Computed values

Within r²SCAN, tetragonal Ca-Sc-Ga compound CaScGa (P4/nmm) is found to have an energy above the convex hull of 43 meV/atom, a cohesive energy of the solid of 3.44 eV per atom, a DOS at E$_{F}$ of 0.14 per eV per atom, an unrenormalized Sommerfeld coefficient γ$_{0}$ of 0.96 mJ/(mol K²) and a D$_{calc}$ of 3.26 g/cm3.
Within GGA-PBEsol, Cr3Si-type Zr$_{3}$Hg is found to have a lowest ω$_{opt}$(Γ) (< 0 if imaginary) of 82.72 cm⁻¹, an orientation-averaged linear thermal expansion coefficient α$_{L}$(300 K) of 8.992 ×10⁻⁶ K⁻¹, a mean Gruneisen parameter ⟨γ⟩ (300 K) of 1.625, a constant-pressure heat capacity at room temperature of 99.36 J/(mol K) and a S(298.15 K) of 152.88 J/(mol K).
cubic ordered Ba$_{0.5}$Sr$_{0.5}$Sn$_{2}$ (F$\bar{4}$3m) was studied in r²SCAN, where its energy above the convex hull equals 134 meV/atom, its cohesive energy of the solid equals 3.33 eV per atom, its DOS at E$_{F}$ equals 0.08 per eV per atom, its unrenormalized Sommerfeld coefficient γ$_{0}$ equals 0.60 mJ/(mol K²), its D$_{calc}$ equals 6.09 g/cm3 and its energy of formation including the spin-orbit interaction equals -0.515 eV per atom.
Within r²SCAN, monoclinic yttrium scandium gold carbide (Y$_{2}$Sc$_{4}$Au$_{3}$C$_{3}$) (C2/c) is found to have an energy above the convex hull of 51 meV/atom, a cohesive energy of the solid of 5.50 eV per atom, a DOS at E$_{F}$ of 0.57 per eV per atom, an unrenormalized Sommerfeld coefficient γ$_{0}$ of 16.2 mJ/(mol K²), a D$_{calc}$ of 7.71 g/cm3 and an energy of formation including the spin-orbit interaction of -0.722 eV per atom.
Within r2SCAN+rVV10, monoclinic Ni1 P1 Se4 (C2/m) is found to have an energy above the convex hull of 66 meV/atom, a cohesive energy of the solid of 3.38 eV per atom, a DOS at E$_{F}$ of 0.46 per eV per atom, an unrenormalized Sommerfeld coefficient γ$_{0}$ of 6.42 mJ/(mol K²) and a D$_{calc}$ of 5.56 g/cm3.
Within PBEsol+DMFT, W2MoCrC3N (P1) is found to have a Sommerfeld coefficient γ of 4.600 mJ/(mol K²).
Within r²SCAN, tetragonal Ca-Y-In compound CaY$_{5}$In$_{4}$ (P4/mmm) is found to have an energy above the convex hull of 119 meV/atom, a cohesive energy of the solid of 3.69 eV per atom, a DOS at E$_{F}$ of 0.52 per eV per atom, an unrenormalized Sommerfeld coefficient γ$_{0}$ of 12.2 mJ/(mol K²) and a D$_{calc}$ of 5.45 g/cm3.
monoclinic calcium bismuth selenide (CaBi$_{3}$Se$_{6}$) (P2$_{1}$/m) was studied in r2SCAN+rVV10, where its energy above the convex hull equals 87 meV/atom, its cohesive energy of the solid equals 3.32 eV per atom, its DOS at E$_{F}$ equals 0.38 per eV per atom, its unrenormalized Sommerfeld coefficient γ$_{0}$ equals 9.0 mJ/(mol K²), its D$_{calc}$ equals 6.68 g/cm3 and its energy of formation including the spin-orbit interaction equals -0.630 eV per atom.
Within r²SCAN, tetragonal Y-Mg-Sn compound YMgSn (I4/mmm) is found to have an energy above the convex hull of 0.0 meV/atom, a cohesive energy of the solid of 3.71 eV per atom, a DOS at E$_{F}$ of 0.33 per eV per atom, an unrenormalized Sommerfeld coefficient γ$_{0}$ of 2.31 mJ/(mol K²), a D$_{calc}$ of 5.02 g/cm3 and an energy of formation including the spin-orbit interaction of -0.680 eV per atom.
Within r2SCAN+rVV10, K4HgAs2 (R-3m) is found to have a heat capacity C$_{v}$ at 50 K of 95.9 J/(mol K), a heat capacity C$_{v}$ at 100 K of 144.2 J/(mol K), a heat capacity C$_{v}$ at 200 K of 165.9 J/(mol K), a heat capacity C$_{v}$ at 298 K of 170.1 J/(mol K), a heat capacity C$_{v}$ at 600 K of 173.6 J/(mol K) and a heat capacity C$_{v}$ at 1000 K of 174.3 J/(mol K).
triclinic ruthenium phosphide (RuP$_{3}$) (P$\bar{1}$) was studied in r²SCAN, where its heat capacity C$_{v}$ at 50 K equals 5.6 J/(mol K), its heat capacity C$_{v}$ at 100 K equals 28.0 J/(mol K), its heat capacity C$_{v}$ at 200 K equals 64.4 J/(mol K), its heat capacity C$_{v}$ at 298 K equals 80.4 J/(mol K), its heat capacity C$_{v}$ at 600 K equals 94.4 J/(mol K) and its heat capacity C$_{v}$ at 1000 K equals 97.6 J/(mol K).
Within PBEsol+DMFT, tetragonal W-Co-Pt compound WCoPt$_{2}$ (I4/mmm) is found to have a Sommerfeld coefficient γ of 15.636 mJ/(mol K²).
Within r²SCAN, rhombohedral magnesium cobalt chromium sulfide (Mg$_{2}$Co$_{3}$CrS$_{8}$) (R$\bar{3}$m) is found to have a lattice vibrational entropy at 50 K of 13 J/(mol K), a lattice vibrational entropy at 100 K of 64 J/(mol K), a lattice vibrational entropy at 200 K of 197 J/(mol K), a lattice vibrational entropy at 298 K of 309 J/(mol K), a lattice vibrational entropy at 600 K of 533 J/(mol K) and a lattice vibrational entropy at 1000 K of 708 J/(mol K).
Within r²SCAN, orthorhombic yttrium cobalt germanide (Y$_{2}$Co$_{5}$Ge$_{4}$) (Fmmm) is found to have an energy above the convex hull of 139 meV/atom, a cohesive energy of the solid of 4.68 eV per atom, a DOS at E$_{F}$ of 0.41 per eV per atom, an unrenormalized Sommerfeld coefficient γ$_{0}$ of 10.7 mJ/(mol K²) and a D$_{calc}$ of 7.33 g/cm3.
Within GGA-PBEsol, cubic vanadium palladium silicide (V$_{6}$PdSi) (Pm$\bar{3}$) is found to have a lowest ω$_{opt}$(Γ) (< 0 if imaginary) of 119.1 cm⁻¹, an orientation-averaged linear thermal expansion coefficient α$_{L}$(300 K) of 7.626 ×10⁻⁶ K⁻¹, a mean Gruneisen parameter ⟨γ⟩ (300 K) of 1.607, a constant-pressure heat capacity at room temperature of 191.68 J/(mol K) and a S(298.15 K) of 218.32 J/(mol K).
Within r2SCAN+rVV10, amorphous Nb$_{0.5}$Zr$_{0.5}$O$_{2.25}$ (remark: a learned potential made the glass) is found to have a vibrational entropy S$_{vib}$ at room temperature of 2.27 k_B per atom and a zero point energy E$_{ZP}$ of 70.7 meV/atom.
Within r²SCAN, CaMgPd (P-62m) is found to have an energy above the convex hull of 9 meV/atom, a cohesive energy of the solid of 3.22 eV per atom, a DOS at E$_{F}$ of 0.35 per eV per atom, an unrenormalized Sommerfeld coefficient γ$_{0}$ of 2.46 mJ/(mol K²) and a D$_{calc}$ of 4.24 g/cm3.
orthorhombic cobalt germanide (Co$_{7}$Ge) (Pmm2) was studied in PBEsol+DMFT, where its Sommerfeld coefficient γ equals 86.96 mJ/(mol K²).
Within r²SCAN, tetragonal Sc-Zn compound ScZn$_{12}$ (I4/mmm) is found to have an energy above the convex hull of 0.0 meV/atom, a cohesive energy of the solid of 1.83 eV per atom, a DOS at E$_{F}$ of 0.19 per eV per atom, an unrenormalized Sommerfeld coefficient γ$_{0}$ of 5.7 mJ/(mol K²) and a D$_{calc}$ of 7.22 g/cm3.
Within r²SCAN, orthorhombic La-Ir-Ag-Zn compound La$_{2}$IrAgZn$_{4}$ (Amm2) is found to have an energy above the convex hull of 44 meV/atom, a cohesive energy of the solid of 3.39 eV per atom, a DOS at E$_{F}$ of 0.49 per eV per atom, an unrenormalized Sommerfeld coefficient γ$_{0}$ of 9.28 mJ/(mol K²), a D$_{calc}$ of 8.69 g/cm3 and an energy of formation including the spin-orbit interaction of -0.419 eV per atom.
Within r²SCAN, orthorhombic La-Zn-Ga compound La$_{6}$ZnGa$_{5}$ (Immm) is found to have an energy above the convex hull of 56 meV/atom, a cohesive energy of the solid of 3.85 eV per atom, a DOS at E$_{F}$ of 0.71 per eV per atom, an unrenormalized Sommerfeld coefficient γ$_{0}$ of 19.9 mJ/(mol K²) and a D$_{calc}$ of 6.43 g/cm3.
Within r²SCAN, cubic titanium copper nitride (Ti$_{3}$Cu$_{3}$N) (Fd$\bar{3}$m) is found to have an energy above the convex hull of 0.0 meV/atom, a cohesive energy of the solid of 5.05 eV per atom, a DOS at E$_{F}$ of 0.77 per eV per atom, an unrenormalized Sommerfeld coefficient γ$_{0}$ of 12.81 mJ/(mol K²) and a D$_{calc}$ of 6.67 g/cm3.
Within PBEsol+DMFT, C6H8Cl6Cu2N4 (P-1) (remark: not the ground state) is found to have a Sommerfeld coefficient γ of 34.35 mJ/(mol K²).
orthorhombic palladium aluminum antimonide (Pd$_{8}$AlSb$_{2}$) (Immm) was studied in r²SCAN, where its energy above the convex hull equals 33 meV/atom, its cohesive energy of the solid equals 4.28 eV per atom, its DOS at E$_{F}$ equals 0.31 per eV per atom, its unrenormalized Sommerfeld coefficient γ$_{0}$ equals 7.9 mJ/(mol K²), its D$_{calc}$ equals 10.36 g/cm3 and its energy of formation including the spin-orbit interaction equals -0.498 eV per atom.
Within r2SCAN+rVV10, NdTe2Se (Cmcm) (remark: 4f levels left out) is found to have an energy above the convex hull of 5 meV/atom, a DOS at E$_{F}$ of 0.16 per eV per atom, an unrenormalized Sommerfeld coefficient γ$_{0}$ of 1.48 mJ/(mol K²), a D$_{calc}$ of 6.84 g/cm3 and an energy of formation including the spin-orbit interaction of -1.328 eV per atom.
rhombohedral rhodium titanium sulfide (RhTi$_{3}$S$_{6}$) (R$\bar{3}$) was studied in r²SCAN, where its energy above the convex hull equals 0.0 meV/atom, its cohesive energy of the solid equals 5.13 eV per atom, its DOS at E$_{F}$ equals 0.52 per eV per atom, its unrenormalized Sommerfeld coefficient γ$_{0}$ equals 12.3 mJ/(mol K²) and its D$_{calc}$ equals 4.22 g/cm3.
Within r²SCAN, orthorhombic La-Sc compound LaSc$_{3}$ (Imm2) is found to have an energy above the convex hull of 98 meV/atom, a cohesive energy of the solid of 3.91 eV per atom, a DOS at E$_{F}$ of 1.45 per eV per atom, an unrenormalized Sommerfeld coefficient γ$_{0}$ of 13.68 mJ/(mol K²) and a D$_{calc}$ of 4.11 g/cm3.
Within r²SCAN, tetragonal Ba-Au-In compound BaAu$_{4}$In$_{2}$ (I4/mcm) is found to have an energy above the convex hull of 47 meV/atom, a cohesive energy of the solid of 3.42 eV per atom, a DOS at E$_{F}$ of 0.44 per eV per atom, an unrenormalized Sommerfeld coefficient γ$_{0}$ of 7.21 mJ/(mol K²), a D$_{calc}$ of 11.67 g/cm3 and an energy of formation including the spin-orbit interaction of -0.499 eV per atom.
Within r²SCAN, hexagonal Sr-Pt-Cu compound SrPt$_{2}$Cu$_{3}$ (P6/mmm) is found to have an energy above the convex hull of 93 meV/atom, a cohesive energy of the solid of 4.52 eV per atom, a DOS at E$_{F}$ of 0.32 per eV per atom, an unrenormalized Sommerfeld coefficient γ$_{0}$ of 4.50 mJ/(mol K²), a D$_{calc}$ of 10.93 g/cm3 and an energy of formation including the spin-orbit interaction of -0.357 eV per atom.
Within r²SCAN, Ta4NbB6 (Cmmm) is found to have an energy above the convex hull of 0.0 meV/atom, a cohesive energy of the solid of 7.71 eV per atom, a DOS at E$_{F}$ of 0.23 per eV per atom, an unrenormalized Sommerfeld coefficient γ$_{0}$ of 6.1 mJ/(mol K²), a D$_{calc}$ of 12.47 g/cm3 and an energy of formation including the spin-orbit interaction of -0.861 eV per atom.
Within PBEsol+DMFT, the (001) surface of RhPtPd4 (C2/m) (4.2 Å film) is found to have a Sommerfeld coefficient γ of 47.856 mJ/(mol K²).
Within r²SCAN, tetragonal Rh-Pt compound RhPt$_{3}$ (I4/mmm) is found to have an energy above the convex hull of 0.0 meV/atom, a cohesive energy of the solid of 5.65 eV per atom, a DOS at E$_{F}$ of 1.27 per eV per atom, an unrenormalized Sommerfeld coefficient γ$_{0}$ of 12.00 mJ/(mol K²), a D$_{calc}$ of 19.07 g/cm3 and an energy of formation including the spin-orbit interaction of -0.028 eV per atom.